- TaIr4Al3 (space group P4/mmm): r²SCAN colour CIELAB (L*) 76, colour CIELAB (a*) -4, colour CIELAB (b*) 9, colour CIELAB (C*) 10
- Al$_{3}$Ta$_{5}$ (space group No. 12): r²SCAN colour CIELAB (L*) 78, colour CIELAB (a*) 1, colour CIELAB (b*) 0.00, colour CIELAB (C*) 1
- ordered Mg$_{0.5}$Zn$_{0.5}$Ru (space group No. 99): r²SCAN colour CIELAB (L*) 84, colour CIELAB (a*) 2, colour CIELAB (b*) 2, colour CIELAB (C*) 3
- ScTi5N4 (space group C2/m): r²SCAN colour CIELAB (L*) 76, colour CIELAB (a*) 2, colour CIELAB (b*) 5, colour CIELAB (C*) 6
- Ta2NiTe5 (space group Cmcm): r2SCAN+rVV10 colour CIELAB (L*) 70, colour CIELAB (a*) -2, colour CIELAB (b*) 2, colour CIELAB (C*) 3
- MgPt3B (space group C2): r²SCAN colour CIELAB (L*) 78, colour CIELAB (a*) 2, colour CIELAB (b*) 3, colour CIELAB (C*) 3
- MoScGe (space group No. 62): r²SCAN colour CIELAB (L*) 77, colour CIELAB (a*) 1, colour CIELAB (b*) 0.00, colour CIELAB (C*) 1
- BaMg11Al (space group C2/m): r²SCAN colour CIELAB (L*) 92, colour CIELAB (a*) 0.00, colour CIELAB (b*) 0.00, colour CIELAB (C*) 0.00
- Nb2WMn (space group P4/mmm): r²SCAN colour CIELAB (L*) 81, colour CIELAB (a*) 1, colour CIELAB (b*) 2, colour CIELAB (C*) 3
- BaPt4Si4 (space group I4/m): r²SCAN colour CIELAB (L*) 71, colour CIELAB (a*) -1, colour CIELAB (b*) -7, colour CIELAB (C*) 7
- PbMgOsO6 (space group P312): r²SCAN colour CIELAB (L*) 62, colour CIELAB (a*) -3, colour CIELAB (b*) -12, colour CIELAB (C*) 12
- InCaSb (space group No. 139): r2SCAN+rVV10 colour CIELAB (L*) 80, colour CIELAB (a*) 7, colour CIELAB (b*) 3, colour CIELAB (C*) 8
- Al$_{3}$RhNb$_{2}$ (space group No. 194): r²SCAN colour CIELAB (L*) 76, colour CIELAB (a*) 1, colour CIELAB (b*) -2, colour CIELAB (C*) 2
- Sc$_{8}$CO$_{3}$N$_{3}$ (space group No. 166): r²SCAN colour CIELAB (L*) 58, colour CIELAB (a*) -2, colour CIELAB (b*) 17, colour CIELAB (C*) 17
- FeYSb$_{2}$ (space group No. 129): r²SCAN colour CIELAB (L*) 74, colour CIELAB (a*) 1, colour CIELAB (b*) 5, colour CIELAB (C*) 5
- Au$_{3}$Pd$_{2}$Mg$_{4}$ (space group No. 12): r²SCAN colour CIELAB (L*) 87, colour CIELAB (a*) 3, colour CIELAB (b*) 17, colour CIELAB (C*) 17
- Sc3Sb2Te (space group P63/mmc): r2SCAN+rVV10 colour CIELAB (L*) 69, colour CIELAB (a*) -3, colour CIELAB (b*) -3, colour CIELAB (C*) 4
- Ga$_{2}$Ag$_{6}$Sr (space group No. 123): r²SCAN colour CIELAB (L*) 89, colour CIELAB (a*) 0.00, colour CIELAB (b*) 4, colour CIELAB (C*) 4
- Ni$_{2}$TiSr (space group No. 123): r²SCAN colour CIELAB (L*) 78, colour CIELAB (a*) 3, colour CIELAB (b*) 12, colour CIELAB (C*) 12
- CeLa$_{4}$N$_{5}$ (space group No. 79): r²SCAN colour CIELAB (L*) 58, colour CIELAB (a*) -4, colour CIELAB (b*) -2, colour CIELAB (C*) 4
- Sr2Pd4Sb3 (space group Cmce): r²SCAN colour CIELAB (L*) 72, colour CIELAB (a*) 5, colour CIELAB (b*) 7, colour CIELAB (C*) 8
- Rh$_{3}$La$_{2}$Si$_{5}$ (space group No. 72): r²SCAN colour CIELAB (L*) 71, colour CIELAB (a*) 1, colour CIELAB (b*) -2, colour CIELAB (C*) 2
- Pt$_{2}$FeZr$_{5}$ (space group No. 55): r²SCAN colour CIELAB (L*) 78, colour CIELAB (a*) 0.00, colour CIELAB (b*) 2, colour CIELAB (C*) 2
- InSc$_{2}$Y (space group No. 123): r²SCAN colour CIELAB (L*) 77, colour CIELAB (a*) 3, colour CIELAB (b*) 15, colour CIELAB (C*) 15
- V6NiRu (space group Pm-3): r²SCAN colour CIELAB (L*) 84, colour CIELAB (a*) 1, colour CIELAB (b*) 3, colour CIELAB (C*) 3
- Y$_{2}$LaS$_{4}$ (space group No. 63): r²SCAN colour CIELAB (L*) 41, colour CIELAB (a*) -1, colour CIELAB (b*) -9, colour CIELAB (C*) 9
- scandium(II) oxide (space group No. 176): r²SCAN colour CIELAB (L*) 62, colour CIELAB (a*) -3, colour CIELAB (b*) 11, colour CIELAB (C*) 11
- Y5IrAu2 (space group Pbam): r²SCAN colour CIELAB (L*) 75, colour CIELAB (a*) 0.00, colour CIELAB (b*) 10, colour CIELAB (C*) 10
- Hg$_{2}$AuNa$_{8}$ (space group No. 12): r²SCAN colour CIELAB (L*) 91, colour CIELAB (a*) 0.00, colour CIELAB (b*) 0.00, colour CIELAB (C*) 0.00
- Al$_{3}$V$_{4}$ (space group No. 139): r²SCAN colour CIELAB (L*) 76, colour CIELAB (a*) 2, colour CIELAB (b*) -2, colour CIELAB (C*) 3
- WOs3 (space group P63/mmc): r²SCAN colour CIELAB (L*) 76, colour CIELAB (a*) 0.00, colour CIELAB (b*) -3, colour CIELAB (C*) 3